DFT results

At the r2SCAN level, CoNiAl (F-43m, cubic) (remark: another spin order may be lower) shows a total spin moment per formula unit of 2.02 μB.
According to r2SCAN, MnTi2PbO6 (R3, rhombohedral) (remark: another spin order may be lower) has a total spin moment per formula unit of 5.0 μB.
According to r2SCANh, Ca4MgS5 (I4/mmm, tetragonal) has a total magnetic moment per formula unit of 0.00 μB.
At the PBEsol level, Co2PtCu4Al3 (P3m1) (remark: another spin order may be lower) shows a net magnetic moment of 0.82 μB per formula unit.
At the rMS-RPBEl level, Mn3N (P6322, hexagonal) (remark: not the ground state) shows a net magnetic moment of 8.80 μB per formula unit.
According to r2SCAN, Ba2GaO3 (P21/c, monoclinic) has a total spin moment of 0.00 μB per formula unit.
According to r2SCAN, Cd3Sc2Si3O12 (Ia-3d, cubic) has a magnetic moment of 0.00 μB per formula unit.
At the PBE level, Li2Mn3S4 (I-42m, tetragonal) shows a total magnetic moment of 0.00 μB/formula unit.
At the r2SCAN level, Hg11Te9 (P3m1) shows a net magnetic moment of 0.00 μB/formula unit.
According to r2SCAN, La2Pt2Sn (P4/mbm, tetragonal) has a magnetic moment per formula unit of 0.00 μB.
At the r2SCAN+rVV10 level, Be2P2S6 (P-1) shows a total magnetic moment per formula unit of 0.00 μB.
According to PBEsol+SOC, Fe3Pt (Immm, orthorhombic) has a net moment per formula unit of 8.47 μB.
At the r2SCAN+rVV10 level, Ca2NbO4 (Pbam, orthorhombic) shows a magnetic moment of 0.00 μB/formula unit.
According to r2SCAN, Ti2AuIn (P4/mmm) has a magnetic moment per formula unit of 2.21 μB.
At the AM05 level, CuVSSe (Pmm2, orthorhombic) (remark: another spin order may be lower) shows a net magnetic moment of 2.00 μB per formula unit.
According to HSE06, Cd2ClF3 (Cmcm) has a total spin moment per formula unit of 0.00 μB.
According to vdW-DF-cx, SrVCoP2 (I-4m2) has a magnetic moment of 0.46 μB/formula unit.
At the PBEsol level, Mg11Zn4ScS16 (I4/mmm, tetragonal) shows a total spin moment per formula unit of 0.00 μB.
According to r2SCAN, K2AgNbO4 (Amm2, orthorhombic) has a net magnetic moment of 0.00 μB/formula unit.
According to r2SCAN+U+rVV10, Co3O4 (Fd-3m) has a total magnetic moment of 0.00 μB per formula unit.
At the LDA level, Ti2VCN2 (Cm, monoclinic) shows a magnetic moment of 0.00 μB/formula unit.
According to PBEsol, Y4Sc3Mg (P-6m2) has a magnetic moment per formula unit of 0.00 μB.
At the r2SCAN level, Mn5ZnGa4 (P4/mmm, tetragonal) shows a total spin moment of 3.44 μB/formula unit.
At the r2SCAN level, MgCdZnO3 (Cc, monoclinic) shows a magnetic moment of 0.00 μB per formula unit.
According to r2SCAN+rVV10, KGeBr2F (P21/m, monoclinic) has a total spin moment of 0.00 μB/formula unit.
According to r2SCAN+rVV10, Ga5As4P (I-4) has a magnetic moment of 0.00 μB per formula unit.
At the LAK level, Hf2FeIr (Fm-3m, cubic) shows a magnetic moment of 0.96 μB per formula unit.
At the r2SCAN level, GaCr2AsO8 (Imm2) shows a magnetic moment per formula unit of 4.00 μB.
According to HSE06, K2CuAlP2 (P42/m, tetragonal) has a total magnetic moment of 0.00 μB per formula unit.
At the PBE level, monoclinic Cr3Se4 shows a magnetic moment per formula unit of 9.97 μB.
According to r2SCAN, TiRu2OsAl2 (Cmmm) has a magnetic moment of 0.00 μB/formula unit.
At the r2SCAN+U+rVV10 level, K3AgCu2Cl8 (C2/m, monoclinic) shows a total spin moment of 0.00 μB per formula unit.